{"formula": "Ta9VO25", "sg": "I-4", "case": "vanadium-site silicon (Si_{V})", "xc": "r²SCAN with HSE06 band edges", "remark": "further charges may be stable", "zero-phonon line for electron capture in charge state 0 [eV]": 3.09, "Franck–Condon relaxation energy on electron trapping by the 0 charge state [eV]": 1.41, "average phonon energy ⟨ħω⟩ for electron trapping at a defect of charge 0 [meV]": 63, "lower limit of the Huang-Rhys parameter for electron capture at q = 0": 22.3, "classical electron capture barrier ΔEb (initial charge 0) [eV]": 0.50, "luminescence band maximum for radiative capture of an electron by the defect with charge 0 [eV]": 1.68}